Simulation summary

orthorhombic O6 Sn2 Ti1 (No. 35) was studied in an optimally tuned hybrid (PBE-based), where its tuned amount of Fock exchange in the short range equals 26.2 % and its quadratic spread of the Wannier function used to tune the functional equals 0.86 Å².
chalcopyrite CuBSe2 (I-42d) was studied in an optimally tuned hybrid (PBE-based), where its tuned amount of Fock exchange in the short range equals 26.1 % and its quadratic spread of the Wannier function used to tune the functional equals 3.94 Å².